Computed values

SOGGA11 predicts that Sr2LaMn2O7 (space group I4mm) (spins alternating (110) planes) (remark: doubtful: it includes the strain energy of another functional's geometry) has an energy relative to the ferromagnetic start of 67.00 meV per Mn atom.
LDA+U gives Y2ZnMnO6 (space group C2/m) (no spin) (remark: doubtful: it includes the strain energy of another functional's geometry) an energy relative to the ferromagnetic start of 2849 meV per Mn atom.